Task: estimate the r2SCAN with HSE06 band edges result for Er incorporated on the Sr sublattice in cubic Sr(NO3)2 [Pa-3, #205] (remark: further charges may be stable).
Answer: unpaired electron count excluding 4f shells at charge +1 0.00, unpaired electron count excluding 4f shells at charge 0 1 and unpaired electron count excluding 4f shells at charge -1 0.00

Task: estimate the r2SCAN with HSE06 band edges result for Mg on Er's site in ErMoO4Cl [C2/m].
Answer: unpaired electron count excluding 4f shells at charge +1 0.00, unpaired electron count excluding 4f shells at charge 0 1 and unpaired electron count excluding 4f shells at charge -1 0.00

Q: What does r2SCAN with HSE06 band edges give for Sm on Ag's site in chalcopyrite AgAlS2 [I-42d]?
A: The unpaired electron count excluding 4f shells at charge +2 is 0.00, the unpaired electron count excluding 4f shells at charge +1 is 1 and the unpaired electron count excluding 4f shells at charge 0 is 0.00.

Task: estimate the r2SCAN+rVV10 with HSE06 band edges result for Ho incorporated on the Rb sublattice in monoclinic Cs2Rb3Br5 [C2/m, #12] (Wyckoff position 2a (0, 0, 0)) (remark: further charges may be stable).
Answer: unpaired electron count excluding 4f shells at charge +2 0.00 and unpaired electron count excluding 4f shells at charge +1 1

Q: What does r2SCAN+rVV10 with HSE06 band edges give for Tb on W's site in 3R-WSe2 [R3m] (remark: further charges may be stable)?
A: The unpaired electron count excluding 4f shells at charge 0 is 3 and the unpaired electron count excluding 4f shells at charge -1 is 0.00.

Q: What does r2SCAN with HSE06 band edges give for Sm incorporated on the Al sublattice in sillimanite (Al2SiO5) (4c site (0.15, 0.25, 0.36))?
A: The unpaired electron count excluding 4f shells at charge +1 is 1, the unpaired electron count excluding 4f shells at charge 0 is 0.00 and the unpaired electron count excluding 4f shells at charge -2 is 0.00.